DFT results

According to r2SCAN meta-GGA, Mo3Mn in Pm-3n has an energy above hull of 64 meV/atom, a cohesive energy of 4.97 eV/atom, a states at Fermi level of 0.91 per eV per atom, an unenhanced Sommerfeld coefficient of 8.60 mJ/(mol K²) and a density of 9.49 g/cm³.
According to r2SCAN meta-GGA, Nb6WFe in I4/mmm has an energy above hull of 56 meV/atom, a cohesive energy of 6.37 eV/atom, a states at Fermi level of 0.75 per eV per atom, an unenhanced Sommerfeld coefficient of 14.08 mJ/(mol K²), a density of 9.76 g/cm³ and a formation energy with spin-orbit coupling of 0.038 eV/atom.
At the PBEsol+DMFT level, Co3Ga in I4/mmm shows an electronic heat capacity coefficient γ of 59.84 mJ/(mol K²).
At the PET-OMAD-S (machine-learned potential) level, Mg4Al in Immm shows a lowest optical phonon at the zone centre (negative if imaginary) of 86.87 cm⁻¹, a mean linear thermal expansion coefficient at 300 K of 30.29 10⁻⁶/K, a mean Grüneisen parameter at 300 K of 1.879, a heat capacity at constant pressure at 300 K of 123.05 J/(mol K) and an entropy at 298.15 K of 155.25 J/(mol K).
According to r2SCAN meta-GGA, Cu2Cr3GeS8 in R-3m has a vibrational entropy (50 K) of 21 J/(mol K), a vibrational entropy (100 K) of 88 J/(mol K), a vibrational entropy (200 K) of 239 J/(mol K), a vibrational entropy (298 K) of 356 J/(mol K), a vibrational entropy (600 K) of 585 J/(mol K) and a vibrational entropy (1000 K) of 760 J/(mol K).
According to PBEsol+DMFT, PdAu3Sb6 in P3m1 (remark: doubtful: differences from other cells or methods may come from unequal k-meshes, smearings or other settings) has an electronic heat capacity coefficient γ of 15.69 mJ/(mol K²).
According to r2SCAN meta-GGA, BaNiCuAs2 in I-4m2 has an energy above hull of 21 meV/atom, a cohesive energy of 3.93 eV/atom, a states at Fermi level of 0.57 per eV per atom, an unenhanced Sommerfeld coefficient of 6.70 mJ/(mol K²) and a density of 6.65 g/cm³.
According to PBEsol+DMFT, FeB-type titanium monosilicide (TiSi) in Pnma has an electronic heat capacity coefficient γ of 1.338 mJ/(mol K²).
According to r2SCAN meta-GGA, NdIr2B2 in Fddd has a specific heat at 300 K of 0.192 J/(g K) and an electrons part of heat capacity of 1.5 J/(mol K).
According to r2SCAN+rVV10, anti-PbCl2-type cesium sulfide (Cs2S) has a vibrational entropy (50 K) of 39.3 J/(mol K), a vibrational entropy (100 K) of 78.9 J/(mol K), a vibrational entropy (200 K) of 126.6 J/(mol K), a vibrational entropy (298 K) of 155.4 J/(mol K), a vibrational entropy (600 K) of 207.3 J/(mol K) and a vibrational entropy (1000 K) of 245.4 J/(mol K).
According to r2SCAN meta-GGA, BaPt2Al2 in P21/c has an energy above hull of 0.0 meV/atom, a cohesive energy of 5.14 eV/atom, a states at Fermi level of 0.42 per eV per atom, an unenhanced Sommerfeld coefficient of 4.90 mJ/(mol K²), a density of 8.44 g/cm³ and a formation energy with spin-orbit coupling of -1.003 eV/atom.
According to r2SCAN+U, SrCuRuO5 in C2/c has an energy above hull of 95 meV/atom, a states at Fermi level of 0.42 per eV per atom, an unenhanced Sommerfeld coefficient of 8.00 mJ/(mol K²) and a density of 5.49 g/cm³.
According to r2SCAN meta-GGA, Ni2Pt3Ag in P4/mmm has an energy above hull of 26 meV/atom, a cohesive energy of 4.96 eV/atom, a states at Fermi level of 0.82 per eV per atom, an unenhanced Sommerfeld coefficient of 11.58 mJ/(mol K²), a density of 15.85 g/cm³ and a formation energy with spin-orbit coupling of -0.076 eV/atom.
At the r2SCAN+U level, CuFeAlO4 in P21 shows an isochoric heat capacity (50 K) of 11.2 J/(mol K), an isochoric heat capacity (100 K) of 42.0 J/(mol K), an isochoric heat capacity (200 K) of 97.3 J/(mol K), an isochoric heat capacity (298 K) of 128.1 J/(mol K), an isochoric heat capacity (600 K) of 160.3 J/(mol K) and an isochoric heat capacity (1000 K) of 169.4 J/(mol K).
According to r2SCAN meta-GGA, MoNi12Ge3 in P4/mmm has an energy above hull of 28 meV/atom, a cohesive energy of 4.74 eV/atom, a states at Fermi level of 0.58 per eV per atom, an unenhanced Sommerfeld coefficient of 21.9 mJ/(mol K²) and a density of 9.45 g/cm³.
According to r2SCAN meta-GGA, Mn2Pt9As in P4/mmm has an energy above hull of 88 meV/atom, a cohesive energy of 5.38 eV/atom, a states at Fermi level of 0.66 per eV per atom, an unenhanced Sommerfeld coefficient of 18.7 mJ/(mol K²), a density of 17.68 g/cm³ and a formation energy with spin-orbit coupling of -0.314 eV/atom.
At the r2SCAN+rVV10 level, amorphous Ge–P–Se (20 at.% Ge, 10 at.% P and 70 at.% Se) (remark: a learned potential made the glass) shows a vibrational entropy at 300 K of 4.71 k_B per atom and a zero-point energy of 30.2 meV/atom.
At the r2SCAN meta-GGA level, Y5Ge3 in P63/mcm shows a heat capacity at constant pressure at 300 K of 197.6 J/(mol K), a specific heat at 300 K of 0.298 J/(g K) and an electrons part of heat capacity of 3.2 J/(mol K).
According to r2SCAN+rVV10, La3N in P63/mcm has an energy above hull of 75 meV/atom, a cohesive energy of 5.11 eV/atom, a states at Fermi level of 0.71 per eV per atom, an unenhanced Sommerfeld coefficient of 6.64 mJ/(mol K²) and a density of 5.98 g/cm³.
According to r2SCAN meta-GGA, Ba3Ag3Zn8 in Immm has an energy above hull of 92 meV/atom, a cohesive energy of 2.07 eV/atom, a states at Fermi level of 0.53 per eV per atom, an unenhanced Sommerfeld coefficient of 17.4 mJ/(mol K²) and a density of 6.32 g/cm³.
At the r2SCAN meta-GGA level, LaAuAs in P3m1 shows an energy above hull of 108 meV/atom, a cohesive energy of 4.52 eV/atom, a states at Fermi level of 0.51 per eV per atom, an unenhanced Sommerfeld coefficient of 3.60 mJ/(mol K²), a density of 9.45 g/cm³ and a formation energy with spin-orbit coupling of -1.137 eV/atom.
At the r2SCAN meta-GGA level, Ca6CuAg5 in Cmmm shows an energy above hull of 50 meV/atom, a cohesive energy of 2.79 eV/atom, a states at Fermi level of 0.82 per eV per atom, an unenhanced Sommerfeld coefficient of 23.0 mJ/(mol K²) and a density of 4.75 g/cm³.
At the r2SCAN+rVV10 level, Ca3Ga2Sb4 in Pnnm shows an energy above hull of 30 meV/atom, a cohesive energy of 3.44 eV/atom, a states at Fermi level of 0.015 per eV per atom, an unenhanced Sommerfeld coefficient of 0.36 mJ/(mol K²), a density of 4.80 g/cm³ and a formation energy with spin-orbit coupling of -0.790 eV/atom.
At the r2SCAN meta-GGA level, Ca2LaNiPt8 in R-3m shows an energy above hull of 43 meV/atom, a cohesive energy of 5.71 eV/atom, a states at Fermi level of 0.64 per eV per atom, an unenhanced Sommerfeld coefficient of 18.0 mJ/(mol K²), a density of 14.04 g/cm³ and a formation energy with spin-orbit coupling of -0.830 eV/atom.
At the PBEsol+DMFT level, NbAl in P63/mmc shows an electronic heat capacity coefficient γ of 3.180 mJ/(mol K²).
According to r2SCAN meta-GGA, Ca4Zn3Ga in R-3m has an energy above hull of 39 meV/atom, a cohesive energy of 2.25 eV/atom, a states at Fermi level of 0.65 per eV per atom, an unenhanced Sommerfeld coefficient of 12.24 mJ/(mol K²) and a density of 3.63 g/cm³.
According to r2SCAN meta-GGA, CrNi2Ir in Pmm2 has an energy above hull of 83 meV/atom, a cohesive energy of 5.02 eV/atom, a states at Fermi level of 0.91 per eV per atom, an unenhanced Sommerfeld coefficient of 8.52 mJ/(mol K²), a density of 12.5 g/cm³ and a formation energy with spin-orbit coupling of -0.046 eV/atom.
At the DFT (PBEsol) level, NbNi2 in I4/mmm shows an entropy at 298.15 K of 95.91 J/(mol K).
At the r2SCAN meta-GGA level, La2RhAuZn in P21/m shows an energy above hull of 46 meV/atom, a cohesive energy of 4.38 eV/atom, a states at Fermi level of 0.59 per eV per atom, an unenhanced Sommerfeld coefficient of 6.95 mJ/(mol K²), a density of 8.89 g/cm³ and a formation energy with spin-orbit coupling of -0.745 eV/atom.
According to PBEsol+DMFT, Hf3RuN4 in Cmmm has an electronic heat capacity coefficient γ of 22.752 mJ/(mol K²).
According to PET-OMat, harmonic, at constant volume, on a structure that the potential relaxed and DFT didn't, Gd2NbO5 in C2/m has a harmonic heat capacity at 298 K by a learned potential of 163.2 J/(mol K).
According to PBEsol+DMFT, Ni2Ag2In5Bi in P3m1 (-1.5% biaxial strain in the (0001) plane) has an electronic heat capacity coefficient γ of 13.40 mJ/(mol K²).